DFT results

[r2SCAN meta-GGA] CaNi6Al12 in #166: imaginary part of the interband dielectric function at 0.5 eV = 64, imaginary part of the interband dielectric function at 0.75 eV = 54, imaginary part of the interband dielectric function at 1 eV = 41, imaginary part of the interband dielectric function at 1.25 eV = 36, imaginary part of the interband dielectric function at 1.5 eV = 40, imaginary part of the interband dielectric function at 2 eV = 32
[r2SCAN meta-GGA] La2PdAg2 in #38: imaginary part of the interband dielectric function at 0.5 eV = 71, imaginary part of the interband dielectric function at 0.75 eV = 45, imaginary part of the interband dielectric function at 1 eV = 35, imaginary part of the interband dielectric function at 1.25 eV = 24, imaginary part of the interband dielectric function at 1.5 eV = 16, imaginary part of the interband dielectric function at 2 eV = 10